Computed values

Compound, Symmetry, Functional, Remark, Result
BaAgInSe3, P21/m, r2SCAN with spin–orbit coupling, "The undoped crystal's own electrons and holes change the coefficient by 10 μV/K or more up to 10¹⁸ per cm³ at 900 K, and the second set's often at heavier doping and lower temperature too. Those values hang on the gap, and on giving electrons and holes the same relaxation time. r2SCAN usually makes a gap too narrow. HSE06 gives these bands a gap of 1.30 eV", largest principal value of the undoped σ/τ tensor at 600 K 0.00089 ×10¹⁸ per Ω m s; largest principal value of the undoped σ/τ tensor at 900 K 0.033 ×10¹⁸ per Ω m s; second-largest eigenvalue of the σ/τ tensor at zero doping and 600 K 0.00048 ×10¹⁸ per Ω m s; second-largest eigenvalue of the σ/τ tensor at zero doping and 900 K 0.013 ×10¹⁸ per Ω m s; lowest principal conductivity over scattering time at 600 K without doping 0.00040 ×10¹⁸ per Ω m s; lowest principal conductivity over scattering time at 900 K without doping 0.0097 ×10¹⁸ per Ω m s
trigonal BaMg2Bi2, "P-3m1, #164", HSE06 with spin–orbit coupling, -, intrinsic electrical conductivity in the a direction divided by the relaxation time at 300 K 5.1e-05 ×10¹⁸ per Ω m s; intrinsic electrical conductivity in the a direction divided by the relaxation time at 600 K 0.032 ×10¹⁸ per Ω m s; intrinsic electrical conductivity in the a direction divided by the relaxation time at 900 K 0.38 ×10¹⁸ per Ω m s; undoped conductivity σ along lattice vector c divided by scattering time τ at 600 K 0.017 ×10¹⁸ per Ω m s; undoped conductivity σ along lattice vector c divided by scattering time τ at 900 K 0.19 ×10¹⁸ per Ω m s